Calculated properties

At the r2SCAN+rVV10 with HSE06 band edges level, N incorporated on the Se sublattice in ordered MgTe0.25Se0.5S0.25 (P-4m2, No. 115) (remark: further charges may be stable) shows an acceptor ionization energy (0/-) of 0.86 eV and an E_c − ε(0/-) of 2.00 eV.

According to r2SCAN+rVV10 with HSE06 band edges, Cu on Be's site in K4BeP2 (R-3m) (remark: further charges may be stable) has an acceptor ionization energy (0/-) of 1.52 eV and an E_c − ε(0/-) of 0.37 eV.

At the DD-RSH-CAM level, W incorporated on the Ta sublattice in aluminum tantalate (AlTaO4) (I41md, No. 109) shows an ε(+/0) − E_v of 3.09 eV and a donor ionization energy (+/0) of 2.46 eV.

According to HSE06 hybrid DFT, C on O's site in alpha-PbO2-type SnO2 (Pbcn) (remark: further charges may be stable) has an acceptor ionization energy (0/-) of 3.10 eV and an E_c − ε(0/-) of 0.04 eV.

At the HSE06 hybrid DFT level, the complex formed by B incorporated on the C sublattice and Sc incorporated on the Si sublattice in 4H-silicon carbide (remark: B_C–Sc_Si(+3) can rearrange into a lower defect; B_C–Sc_Si(+3) has rearranged away from the named sites; B_C–Sc_Si can rearrange into a lower defect) shows an ε(3+/0) − E_v of 0.17 eV and an E_c − ε(3+/0) of 2.97 eV.

At the r2SCAN with HSE06 band edges level, Te on the Zn site in ordered ZnTe0.2Se0.8 (I-4m2, No. 119) (4e (0, 0, 0.19)) (remark: further charges may be stable) shows an ε(2+/+) − E_v of 0.35 eV, an E_c − ε(2+/+) of 1.72 eV, an ε(+/0) − E_v of 0.69 eV, a donor ionization energy (+/0) of 1.38 eV, an ε(0/2-) − E_v of 1.80 eV and an E_c − ε(0/2-) of 0.26 eV.

At the HSE06 hybrid DFT level, a W vacancy in 2H-tungsten diselenide shows an acceptor ionization energy (0/-) of 0.52 eV, an E_c − ε(0/-) of 1.00 eV, an ε(-/2-) − E_v of 1.07 eV and an E_c − ε(-/2-) of 0.45 eV.

At the r2SCAN+rVV10 with HSE06 band edges level, Cl incorporated on the O sublattice in C2H10N2O6P2Zn2 (P21/c, No. 14) (4e (0.43, 0.73, 0.2)) shows an ε(+/0) − E_v of 3.70 eV, a donor ionization energy (+/0) of 3.39 eV, an acceptor ionization energy (0/-) of 3.90 eV and an E_c − ε(0/-) of 3.20 eV.

According to DD-RSH-CAM, Ga incorporated on the Ge sublattice in ordered GeTe0.5Se0.5 (R3m, No. 160) (on the 3a site, fractional coordinates 0, 0, 0.17) has an acceptor ionization energy (0/-) of 0.01 eV and an E_c − ε(0/-) of 0.35 eV.

At the r2SCAN meta-GGA level, the complex formed by Mg incorporated on the In sublattice and Sn incorporated on the In sublattice in bixbyite indium oxide (Ia-3, No. 206) shows an ε(+/0) − E_v of -0.02 eV.

According to r2SCAN with HSE06 band edges, F on S's site in AgInS2 (R-3m) has an ε(+/0) − E_v of 0.90 eV and a donor ionization energy (+/0) of 0.01 eV.

At the HSE06 hybrid DFT level, vanadium incorporated on the Bi sublattice in bismoclite (bismuth oxychloride) (remark: further charges may be stable) shows an ε(2+/+) − E_v of 0.93 eV, an E_c − ε(2+/+) of 2.65 eV, an ε(+/0) − E_v of 1.40 eV, a donor ionization energy (+/0) of 2.18 eV, an acceptor ionization energy (0/-) of 3.10 eV and an E_c − ε(0/-) of 0.48 eV.